DFT results

Calculations on BiCuPdS₃ in P2₁2₁2₁ with DFT-r2SCAN yield a distance to the next valence band of 0.00 eV. With DFT-HSE06, we obtain for TlUTe₂Cl in P2₁/m a theoretical least direct gap of 1.81 eV. With r2SCAN+rVV10, we obtain for the cubic MgAl₂O₄ (110)/cubic CsPbBr₃ (110) interface a work of separation of 0.650 J/m², a shortest distance across of 2.36 Å and an interface dipole of -0.793 eV. Calculations on NaTiBO₄ in I4̄ with DFT-r2SCAN yield an energy of formation of -2.78 eV/atom.